First-principles data

HfPt2Au in I4/mmm, -1% biaxial strain in the (001) plane; PET-MAD-S 1.6 (machine-learned potential); lowest optical phonon frequency at Γ (imaginary shown as negative) 105.2 1/cm
ScOs2Sb in Fm-3m; DFT (r2SCAN); density 14.01 g/cc; decomposition energy (negative if stable) 351 meV/atom; atomization energy per atom 5.91 eV atom⁻¹; DOS(E_F) 0.01 per eV per atom
ScHf2Ni9 in P4/mmm; DFT (r2SCAN); orbital-resolved DOS at E_F for Sc 3d (eV⁻¹ per Sc atom) 0.064; orbital-resolved DOS at E_F for Hf 5d (eV⁻¹ per Hf atom) 0.077; orbital-resolved DOS at E_F for Ni 3d (eV⁻¹ per Ni atom) 0.44
Y3ScO6 in R-3, missing O atom, 18f lattice site located at 0.03, 0.21, 0.4; hybrid DFT (HSE06) (remark: further charges may be stable); (-/2-) CTL above the VBM 6.08 eV; (-/2-) CTL below the CBM 0.11 eV
Al2SbAs in I-42d, mobile holes (h⁺); r2SCAN + spin-orbit coupling; maximum PF/τ at 300 K 7.8 ×10¹⁰ W/(m K² s); maximum PF/τ at 600 K 27 ×10¹⁰ W/(m K² s); maximum PF/τ at 900 K 53 ×10¹⁰ W/(m K² s)
Ta3Mo7 in C2/m; DFT (r2SCAN); theoretical bandgap energy 0.00 eV
Ca3Mg2Al in Cmmm; DFT (r2SCAN); unscreened plasma frequency 3.99 eV; rms electron group velocity at E_F 5.33 ×10⁵ m/s; ρλ 17.8 ×10⁻¹⁶ Ω m²; min. plasma freq. 3.80 eV; max. plasma freq. 4.13 eV; product of resistivity and electron mean free path along the most favourable axis 16.7 ×10⁻¹⁶ Ω m²
Pa2H2SeS in P-3m1; DFT (r2SCAN); CIELAB lightness L* 61; a* (CIELAB colour) 4; CIE 1976 b* coordinate 10; colour coordinate C* (CIELAB) 11
CsRb2Au3Bi2 in R-3m; PET-OMAD-S+D3(BJ) (machine-learned potential); G_H 11.45 GPa; aggregate Young's modulus Y (VRH) 30.12 GPa; elastic stiffness constant C11 38.54 GPa; elastic stiffness constant C12 20.17 GPa; elastic stiffness constant C13 18.64 GPa; elastic stiffness constant C33 54.20 GPa
Y2Ru3Si5 in P4/mnc; DFT (r2SCAN); theoretical bandgap energy 0.00 eV
Ge15Si in Fmm2, Al substitutional on Ge (site 4 of 5), substitution level 1/30; DFT (r2SCAN); a 8.001 angstrom; b lattice parameter 7.988 angstrom; unit-cell edge length c 22.71 angstrom; average nearest-neighbor distance at the 4-coordinate dopant site 2.457 angstrom; lattice volume change on a per-atom basis 0.238 %
Al2O3 in Pbca; DFT (PBEsol); ε_s 11.3; vs experimental value: Al2O3 (phase not stated): static permittivity 9.7 (ceramic, at 1 MHz)